We ran r2SCAN on Ti8CN3 (C2/m) and found that its nearest-neighbour Ti–N distance is 2.09 angstrom and its nearest-neighbour Ti–C distance is 2.10 angstrom.

We ran PBEsol on tetragonal molybdenum monoboride and found that its shear modulus of elasticity is 216 GPa and its tensile modulus is 533 GPa. As measured, MoB (I41/amd) has a Young's modulus of 345 GPa (α, 298 K).